First-principles data

RbTaSBr4 [C2] / rVV10 / unit cell volume: 433.0 Å³ / number of atoms in the cell: 14 / volume per atom: 30.93 Å³
CdTh2 [No. 140] / DFT (r2SCAN) / unit cell volume: 357.5 Å³ / number of formula units Z: 4
Co2Al3Ga [Pn-3m] / BEEF-vdW / unit cell volume: 182.1 Å³ / number of atoms in the cell: 12 / volume per atom: 15.18 Å³
ZrI2 [No. 160] / r2SCAN+rVV10 / unit-cell volume (hexagonal axes, 9 atoms): 277.9 Å³
La2GaAl2Sn [Imm2] / DFT (r2SCAN) / unit cell volume: 308.6 Å³ / number of formula units Z: 2 / volume per atom: 25.72 Å³
In4CdSb4Se [No. 160] / DFT (r2SCAN) / cell volume V (hexagonal axes): 1023 Å³ / number of formula units Z: 3 / volume per atom: 34.10 Å³
Zr2SrBaO6 [No. 123] / DFT (r2SCAN) / volume of the unit cell: 145.6 Å³ / number of formula units Z: 1
CuPd2Sc3 [No. 123] / r2SCAN+D3(BJ) / cell volume (Z = 1): 103.3 Å³
sodalite-type Mg4P6N12S / r2SCAN+D4 / unit cell volume: 563.5 Å³ / number of formula units Z: 2
Pd2Cu2InGa [P-6m2] / MACE-MPA-0 (machine-learned potential) / conventional cell volume: 91.16 Å³ / number of formula units Z: 1
Cu2Ga2Te3Se [C2] / r2SCAN+rVV10 / unit cell volume (16 atoms): 408.8 Å³ / volume per atom: 25.55 Å³
CrF3 [No. 167] / CHGNet 0.3.0 (machine-learned potential) / unit cell volume (hexagonal axes): 302.0 Å³ / number of atoms in the cell: 24 / volume per atom: 12.58 Å³
InLa2BaN [No. 123] / r2SCAN+SOC / volume of the conventional unit cell: 146.8 Å³ / number of atoms in the cell: 5
MnBeSeS [No. 25] / BLYP (remark: not the ground state) / cell volume (4 atoms): 81.39 Å³
ordered TiS0.5Se1.5 [No. 6] / rev-vdW-DF2 / cell volume (6 atoms): 125.0 Å³
YScB2O6 [No. 148] / DFT (r2SCAN) / unit cell volume (hexagonal axes): 327.3 Å³ / number of atoms in the cell: 30 / volume per atom: 10.91 Å³
Bi2AlIn [No. 59] / BEEF-vdW / unit cell volume: 235.9 Å³ / number of formula units Z: 2
CaBe2P2 [P-3m1] / r2SCAN+rVV10 / volume of the conventional unit cell (Z = 1): 79.70 Å³
Pt4Ca4Si3Ge [No. 146] / DFT (r2SCAN) / unit cell volume (hexagonal axes, 36 atoms): 776.3 Å³ / volume per atom: 21.56 Å³
Ni3CoSi2 [No. 31] / DFT (r2SCAN) / conventional cell volume: 126.7 Å³ / number of atoms in the cell: 12
InAlGa2P3Sb [Pm] / DFT (PBEsol) / unit-cell volume (16 atoms): 376.8 Å³
ZrCdAg2Se2Te2 [No. 42] / r2SCAN+rVV10 / volume of the conventional unit cell: 968.6 Å³ / number of atoms in the cell: 32
CaIn3Zn [I4mm] / DFT (r2SCAN) / cell volume: 247.7 Å³ / number of atoms in the cell: 10 / volume per atom: 24.77 Å³
Zn2CaP2 [No. 164] / hybrid DFT (HSE06) / unit cell volume (5 atoms): 96.35 Å³